DFT results

Calculations on La₆TeO₁₂ in No. 148 with DFT (r2SCAN) yield a high-frequency relative permittivity of 4.06, an ε_0 − ε_∞ of 13.2, a n of 2.02, a birefringence δ of 0.016, a below-gap reflectance of 0.113 and an optical polarizability of 37.1 Å³ per formula unit.